Formula  Space group  Functional  Remark  Energy of mixing ΔE_mix (reference states: Sr4FePtO8 and Ca4FePtO8, both in space group Cmmm) [meV/atom]
Sr2Ca2FePtO8  Amm2  r²SCAN-L  doubtful: it includes the strain energy of another functional's geometry  10.83